First-principles data

Zn5AuCu2 in Fmmm, #69 | DFT-r2SCAN | states at Fermi level with spin-orbit coupling 0.22 per eV per atom
CsCl-type FeTi | r²SCAN+D3 | magnetic moment 0.00 μB/atom
Nb2O5-La2O3-TiO2 glass (32.1 mol% La2O3 and 11.3 mol% TiO2, balance Nb2O5) | r²SCAN+rVV10 (remark: a learned potential made the glass) | density 5.208 g/cm³ | Young's modulus 74.006 GPa | mean coordination of the cations 6.391 | mean bond length 2.195 Å | formation energy -3.224 eV/atom
Cd5SeS4 in Cmc21, #36, (010) facet | r²SCAN+rVV10 | surface semilocal ionisation energy 6.18 eV | surface semilocal electron affinity 4.73 eV
C15 Al2Ca | OFR2 | bulk modulus 61 GPa [experiment: bulk modulus 47 GPa]
Nb2MnRh3 in Cmmm | DFT-r2SCAN | volume 15.0 Å³/atom
Ga9Ru5La2 in I4/mmm, #139 | DFT-r2SCAN | superconducting temperature at other mu star (0.10) 0.00 K | superconducting temperature at other mu star (0.16) 0.00 K
CdBiLiF6 in P-31c, #163 | DFT-r2SCAN | electron density of states mass 0.74 m_e | effective density of conduction states at 300 K 1.6e+19 per cm³ | distance to the next conduction band 0.79 eV | hole mass 1.5 m_e | hole density of states mass 2.3 m_e | effective density of valence states at 300 K 8.8e+19 per cm³
Nb3Fe5Co3Al in P3m1 | r²SCAN + SOC | orbital moments (spins along c, Co) 0.069 μB | orbital moments (spins along a, Co) 0.082 μB
Fm-3m Pt(100) on P63/mmc PdTe(10-10) | r²SCAN+rVV10 | work of separation 2.70 J/m² | shortest distance across 2.53 Å | contact potential 0.85 eV
hexagonal Mn3Sn in P63/mmc, at 2 GPa | EV93 | calculated band gap 0.00 eV [experiment: Mn3Sn (P63/mmc) at ambient pressure: band gap 0 eV (a metal, no gap)]
Ca4AlP in P2/c | DFT-r2SCAN | shear modulus 15.9 GPa | Young's modulus 40.0 GPa | Poisson ratio 0.26 | density 1.80 g/cm³ | hydrostatic bulk modulus 26.5 GPa | universal anisotropy index 0.38
ZnTeO4 in P2/c, #13 | DFT-r2SCAN | rms displacement at 298 K (Zn, a) 0.088 Å | rms displacement at 298 K (Zn, b) 0.088 Å | rms displacement at 298 K (Zn, c) 0.075 Å | rms displacement at 298 K (Te, a) 0.059 Å | rms displacement at 298 K (Te, b) 0.057 Å | rms displacement at 298 K (Te, c) 0.055 Å
Ag2Au2Ca2SiGe3 in C2, #5 | DFT-r2SCAN | mean distance from Ge to its 5 nearest neighbours 2.589 Å | mean distance from Si to its 5 nearest neighbours 2.503 Å
NaLiCdBr4 in Imma | r²SCAN+rVV10 | electrons per atom (filled shells, Cd 4d) 10 | band centre from the valence band top (filled shells, Cd 4d) -6.91 eV | electrons per atom (filled shells, Br 4p) 5.7 | band centre from the valence band top (filled shells, Br 4p) -1.16 eV
Ba2BiSbO6 in R-3 | DFT (LDA) | calculated smallest direct gap 2.665 eV
InMg2AgSe4 in Cm, #8, vacant Se site (Va_Se), site 2a at 0.41 0 0.78, in the growth that favours it most | r²SCAN+rVV10 with HSE06 band edges (remark: further charges may be stable) | formation energy with Fermi level at valence band top (charge +2) 1.17 eV | formation energy with Fermi level at valence band top (charge 0) 1.06 eV
Ga12TeS11 in P31m, #157 | HSE06+D3 | formation energy -0.72 eV/atom
SnIn5Y6 in Immm, #71 | DFT-r2SCAN | electrons per atom (filled shells, Sn 5s) 1.4 | band centre from the Fermi level (filled shells, Sn 5s) -7.89 eV | electrons per atom (filled shells, Sn 5p) 2.9 | band centre from the Fermi level (filled shells, Sn 5p) -2.67 eV
HfY2MgO6 in R-3, #148 | DFT-r2SCAN (remark: without LO-TO splitting) | highest zone-center phonon 710 cm-1
SnY4Te4 in C2/m, #12 | r²SCAN+rVV10 | nearest neighbours (Y–Sn) 3.04 Å | nearest neighbours (Y–Te) 3.05 Å
K3AcNb2O8 in P-3m1 | r²SCAN shifted to the HSE06 gap | onset of direct absorption at 1 per μm 6.04 eV | calculated onset above band gap 0.41 eV | onset of direct absorption at 10 per μm 6.39 eV | direct absorption at 589 nm 0.00 per μm | efficiency of an ideal solar cell 0.5 μm thick by direct absorption 0.0 %
NiTeSe4 in C2/m, #12 | DFT-HSE06 | calculated band gap 0.00 eV
chalcopyrite-type SnZnSb2, Zn-site Al (Al_Zn), in the growth that favours it most | r²SCAN+rVV10 with HSE06 band edges | formation energy with Fermi level in mid gap 0.35 eV
Ta4YC4 in I4/m, #87 | DFT-r2SCAN | states at the Fermi level 0.21 per eV per atom
AlZn2Y4Li in R-3m, #166 | PET-OMAD-S (machine-learned potential) | lowest optical phonon at the zone centre (negative if imaginary) 75.91 cm⁻¹
In2PdZr in P4/mmm, #123, (110) facet, 9.1 Å film | DFT-HSE06 (remark: doubtful: it includes the strain energy of another functional's geometry) | surface energy 1.23 J/m2
Cu2Sb in P4/nmm | DFT-r2SCAN | mean Bader charge (Cu) 0.01 e | mean Bader charge (Sb) -0.02 e
GaZnAgTe3 in Cm, #8, Zn-site vanadium, in the growth that favours it most | r²SCAN+rVV10 with HSE06 band edges | formation energy with Fermi level at valence band top (charge +1) 0.93 eV | formation energy with Fermi level at valence band top (charge 0) 1.12 eV | formation energy with Fermi level at valence band top (charge -1) 2.48 eV
Ni9ScCa2 in R-3m, #166 | DFT-r2SCAN | site moments (Ca) -0.05 μB | site moments (Sc) -0.11 μB
PbMn13SeS13 in P1 | DFT-HSE06 | magnetic moment 0.00 μB/atom
Sn6Au4Ba in P-6m2, #187 | DFT-r2SCAN | width of hyperbolic range 0.00 eV | mean interband ε2 from 800 to 2500 nm 79